First-principles data

- monoclinic Ba₂InIr₂Sn₃ (Cm): r²SCAN formation enthalpy -0.58 eV per atom
- trigonal AgAuCu₃In (P3̄m1), P-3m1 order with 0% unlike pairs: r²SCAN ρ 11.23 g cm⁻³, nearest-neighbor distance averaged over all atoms 2.648 Å, cell length a 4.393 Å, unit cell dimension c 10.80 Å
- TmPt2Si (Pnma): r²SCAN C_abs/V of a small sphere in water (400–700 nm) 14 μm²/μm³, C_abs/V of a small sphere in water (700–1350 nm) 5.4 μm²/μm³
- orthorhombic CaCs₃H₅ (Immm), (110)-oriented surface: r2SCAN+rVV10 surface ionization potential 3.35 eV
- CeCu2Al5 (Immm): r²SCAN net magnetization 0.083 T, spin polarisation at the Fermi level 4 %
- trigonal CuPt₂Si₂Y (P3̄m1): HSE06 theoretical band gap 0.00 eV
- Sr2Ti3O8 (C2/m): HSE06 optical dielectric constant 4.01, frequency of the lowest-lying optic mode at the zone centre 53 cm⁻¹, highest zone-centre phonon wavenumber with the longitudinal-optical (LO) correction 764 cm⁻¹
- gamma-selenium dioxide, (010)-oriented surface, half a layer of O termination above Se (out of SeO), O (out of SeO), O, half a layer of O and Se, from the bulk band edges: r2SCAN+rVV10 surface electron affinity χ 4.09 eV
- LiTbGe (P-62m): r²SCAN C_abs/V of a small sphere in water (400–700 nm) 12 μm²/μm³, C_abs/V of a small sphere in water (700–1350 nm) 3.2 μm²/μm³
- tetragonal BaCa₂MgNi (P4/mmm): r²SCAN width of the photon-energy range with hyperbolic dispersion 0.00 eV, average interband contribution to Im(ε) in the 800–2500 nm range 23
- trigonal NiS₁₄Si₂Y₆ (P3), at 600 K: r²SCAN lattice contribution to the thermal conductivity along a within one grain of size 100 nm 0.87 W/m-K, lattice contribution to the thermal conductivity along b within one grain of size 100 nm 0.87 W/m-K, κL along c in a single 100 nm grain 0.94 W/m-K
- chalcopyrite copper aluminum disulfide (I4̄2d), native copper interstitial (Cuᵢ): HSE06 charge-state transition level (1+/1-) referenced to the VBM 2.57 eV, charge-state transition level (1+/1-) under the CBM 0.59 eV
- hexagonal C₂GeSbTi₄ (P6̄m2), 121Sb nuclear gamma resonance (NGR) spectrum: r²SCAN Sb isomer shift relative to InSb -0.05 mm/s, Mössbauer quadrupole coupling of antimony 11.45 mm/s, electric field gradient Vzz at Sb -26.1 ×10²¹ V/m², asymmetry parameter of the electric field gradient at Sb 0.00
- NaBiCr2O8 (I-4m2): r²SCAN theoretical minimum direct energy gap 2.67 eV, theoretical Eg^SOC 2.45 eV
- orthorhombic magnesium hydroxyfluoride (Mg(OH)F) (Pnma), (101)-oriented surface, H termination above F, from the bulk band edges: r²SCAN surface ionization potential 6.93 eV
- hexagonal Ga₃NO₃ (P6₃/m): HSE06 formation enthalpy -1.48 eV per atom
- Sr4SbBr5 (C2/m), (100) surface, 9.2 Å film: PBEsol surface electron affinity χ 2.14 eV
- rhombohedral AsCl₄P₃Sr₈ (R3̄m): r2SCAN+rVV10 Cl 3p electron count per atom (filled states) 5.8, normalized first moment of the occupied Cl 3p projected density of states about the VBM -5.03 eV
- Fr3Mn2Cl7 (I4/mmm): r2SCAN+U+rVV10 electric field gradient Vzz at Mn -1.37 ×10²¹ V/m², asymmetry parameter of the electric field gradient at Mn 0.00, magnitude of e²qQ/h at the Mn site 11.0 MHz, highest-frequency Mn NQR line 3.29 MHz
- orthorhombic CaNa₂O₄ (Fddd): r²SCAN STH level depth 3.09 eV, self-trapping energy for holes 1.41 eV
- monoclinic BaN₃W (P2₁/c), (100)-oriented surface: r²SCAN (remark: may be polar) specific surface energy 0.62 J/m^2
- trigonal Cl₈Co₂Cs₃Rb (P3̄m1): HSE06 largest absolute integrated magnetization in any Co atomic sphere 2.58 μ_B
- tetragonal As₃AuIr₄La₂ (P4̄m2): r²SCAN La 5d electron count per atom (filled states) 2.2, normalized first moment of the occupied La 5d projected density of states about EF -3.16 eV, La 4f electron count per atom (filled states) 0.2, normalized first moment of the occupied La 4f projected density of states about EF -2.07 eV, Ir 5d electron count per atom (filled states) 8.0, normalized first moment of the occupied Ir 5d projected density of states about EF -3.14 eV
- Se₅₀As₂₇Si₂₃ glass: r2SCAN+rVV10 (remark: a learned potential made the glass) mass density 3.74 g cm⁻³